Simulation summary

ordered Hf$_{0.5}$Zr$_{0.5}$SeTe (P$\bar{3}$m1, #164) was studied in HISS, where its calculated E$_g$ equals 0.00 eV.
Br6 In2 Na1 Np1 (R3, #146) was studied in DFT-HSE06, where its calculated E$_g$ equals 3.60 eV.
In the lab, Mg2Ge (Fm-3m) shows a band gap of 0.57 eV (0 K, indirect). antifluorite magnesium germanide (Fm$\bar{3}$m, #225) was studied in DFT-HSE06, where its calculated E$_g$ equals 0.51 eV.
Within GW (G0W0@r²SCAN), ordered CaIn$_{1.5}$Ga$_{0.5}$Te$_4$ (Pm, #6) (+3.6% (010) biaxial strain) is found to have a calculated E$_g$ of 1.75 eV.
Cd1 U1 (P4/mmm, #123) was studied in PBEsol+SOC, where its calculated E$_g$ equals 0.00 eV.
Within DFT-HSE06, Cr4 O2 S1 Se1 (Pm, #6) is found to have a calculated E$_g$ of 2.00 eV.
Br4 Cl6 Cs2 Mg3 Rb2 (Cmce, #64) was studied in DFT-HSE06, where its calculated E$_g$ equals 5.80 eV.
Within DFT-HSE06, NaCu2UCl8 (P-1) is found to have a calculated E$_g$ of 1.02 eV.
ordered Ta$_{0.5}$Nb$_{0.5}$Zn$_2$Tl (P4/mmm, #123) (1/1 superlattice) was studied in revTPSS, where its calculated E$_g$ equals 0.00 eV.
Zr2Se3 (C2/c) was studied in DFT-HSE06, where its calculated E$_g$ equals 0.00 eV.
Within GW (G0W0@r²SCAN), Ge5 Pt5 Ta4 (I$\bar{4}$, #82) (start: r²SCAN) is found to have a calculated E$_g$ of 1.42 eV.
Within DFT-HSE06, Be1 H1 P1 (C2/m, #12) is found to have a calculated E$_g$ of 2.27 eV.
Zr5Cu3 (P4/mmm) (+1.5% biaxial strain in the (001) plane) was studied in DFT-r2SCAN, where its calculated E$_g$ equals 0.00 eV.
SrI2-type europium(II) iodide was studied in r²SCAN+rVV10, where its calculated E$_g$ equals 1.44 eV.
Within DFT-r2SCAN, Gd1 O6 Os1 Sr2 (P2$_1$/c, #14) is found to have a calculated E$_g$ of 0.95 eV.
In1 Pt2 U1 (I4/mmm, #139) was studied in DFT-HSE06, where its calculated E$_g$ equals 0.00 eV.
ZrNbSn (I4/mmm) (+2% biaxial strain in the (110) plane) was studied in DFT-PBEsol, where its calculated E$_g$ equals 0.00 eV.
Within DFT-r2SCAN, C1 Nb1 Sn1 V1 (P$\bar{3}$m1, #164) is found to have a calculated E$_g$ of 0.00 eV.
Li2HPO4 (Pmn21) was studied in DFT-r2SCAN, where its calculated E$_g$ equals 5.92 eV.
Within HISS+SOC, Al1 N2 Nb1 (P3m1, #156) is found to have a calculated E$_g$ of 0.00 eV.
Within DFT-HSE06, Ge2 Ni3 Ru1 (Pmc2$_1$, #26) is found to have a calculated E$_g$ of 0.00 eV.
Within DFT-HSE06, Magnéli phase V$_7$O$_{13}$ is found to have a calculated E$_g$ of 0.25 eV.
Within DFT-HSE06, ordered Cs$_{1.5}$Rb$_{0.5}$TeO$_3$ (P$\bar{3}$m1, #164) is found to have a calculated E$_g$ of 4.65 eV.
Within evGW@r²SCAN, La2 O6 Pb1 Sn1 (R$\bar{3}$, #148) is found to have a calculated E$_g$ of 4.13 eV.